DFT results

DFT-r2SCAN run on hexagonal Mn₆GaGe [P6̄m2] finished: unsigned quadrupole coupling constant (QCC) of Ge = 6.98 MHz, highest Ge NQR frequency = 1.15 MHz
DFT-r2SCAN run on orthorhombic Gd₂Ni₂Al [Immm] finished: unsigned quadrupole coupling constant (QCC) of Ni = 18.0 MHz, highest Ni NQR frequency = 9.05 MHz, Vzz at the Al nucleus = 1.83 ×10²¹ V/m², (Vxx − Vyy)/Vzz at the Al site = 0.69, unsigned quadrupole coupling constant (QCC) of Al = 6.48 MHz, highest Al NQR frequency = 1.80 MHz
DFT-r2SCAN run on CuMg30AlO32 [P4/mmm] finished: unsigned quadrupole coupling constant (QCC) of Al = 11.2 MHz, highest Al NQR frequency = 3.35 MHz
r2SCAN+rVV10 run on tetragonal FrTl₂NbS₄ [I4̄2m] finished: unsigned quadrupole coupling constant (QCC) of Nb = 27.8 MHz, highest Nb NQR frequency = 4.63 MHz, Vzz at the S nucleus = -2.42 ×10²¹ V/m², (Vxx − Vyy)/Vzz at the S site = 0.92, unsigned quadrupole coupling constant (QCC) of S = 4.05 MHz, highest S NQR frequency = 2.30 MHz